Calculated properties

With r2SCAN+rVV10, we obtain for AgInSbSe4 in Imma a root-mean-square displacement of silver atoms along a at 298 K of 0.156 Å, a u_rms(Ag) along b at 298 K of 0.182 Å, a r.m.s. amplitude of thermal vibration of Ag along the c-axis at T = 298 K of 0.150 Å, a root-mean-square displacement of indium atoms along a at 298 K of 0.153 Å, a u_rms(In) along b at 298 K of 0.134 Å and a r.m.s. amplitude of thermal vibration of In along the c-axis at T = 298 K of 0.158 Å.
With CAM-B3LYP, we obtain for tetragonal B2NAs in P-4m2 (ε = +1.6% along [001], all other strain components zero) a computed band gap of 3.90 eV.
With r2SCAN+rVV10, we obtain for an orthorhombic LaAsTe(001)/cubic CuCl(110) stack a W_sep of 1.14 J m⁻², a shortest interatomic distance across the interface of 2.33 Å and an interfacial dipole energy of -0.99 eV.
With r2SCAN+rVV10, we obtain for monoclinic CsRbTiTe3 in C2/m a hole effective mass at 2° from the normal to the ab plane of 1.2 m_e, a hole band mass in a direction inclined at 2° to [100] of 1.9 m_e and a mh* along b of 2.7 m_e.
Calculations on Mg9Ag11In4 in Cmmm with r²SCAN yield a n(Ag 4d) per atom summed over filled states of 9.9, a centroid of the occupied Ag 4d PDOS (EF = 0) of -5.41 eV, a n(In 5s) per atom summed over filled states of 1.4, a centroid of the occupied In 5s PDOS (EF = 0) of -5.71 eV, a n(In 5p) per atom summed over filled states of 2.8 and a centroid of the occupied In 5p PDOS (EF = 0) of -3.19 eV.
Calculations on rhombohedral Sc2Fe3Co in R-3m with r²SCAN yield a Drude plasma energy ħΩ_p of 3.63 eV, a Fermi-surface rms average of vF of 4.75 ×10⁵ m/s, a product of resistivity and mean free path of 19.9 ×10⁻¹⁶ Ω m², a minimum plasma energy ħω_p of 3.60 eV, a Drude plasma energy (maximum over directions) of 3.69 eV and a resistivity × MFP along the best axis of 19.3 ×10⁻¹⁶ Ω m².
With r²SCAN, we obtain for hexagonal Laves phase HfFe2(0001) (terminated by half a layer of Hf over Fe) a work function Φ of 3.84 eV.
With r²SCAN, we obtain for rhombohedral Ru9Pd7As48 in R-3 a magnetic moment of 0.00 μB/atom.
With r2SCAN+rVV10 with HSE06 band edges, we obtain for Va_{Ag} in monoclinic Ag3SbSe2S2 in C2 (Wyckoff 4c, x = 0.22, y = 0.34, z = 0.27, in the chemical potential limit that most favors the defect) a formation energy (EF = Eg/2) of 0.52 eV.
With r²SCAN, we obtain for hexagonal Sc2SbSe in P-6m2 an avg. Bader charge (Sc) of 1.56 e, an avg. Bader charge (Sb) of -1.65 e and an avg. Bader charge (Se) of -1.47 e.
With r2SCAN with HSE06 band edges, we obtain for a Bi antisite on the Al site in cubic Bi3Al5O12 in Ia-3d, cubic (at (0, 0, 0) on Wyckoff site 16a, growth optimized to form this defect) (remark: further charges may be stable) a formation energy E_f of the defect with charge 0 for a Fermi level at the top of the valence band of 1.71 eV.
With RPA+ on r2SCAN's orbitals, we obtain for Cu_{i} migration in GaP (gallium(III) phosphide) (zinc-blende, q=+1) an energy barrier for migration in three dimensions of 0.42 eV.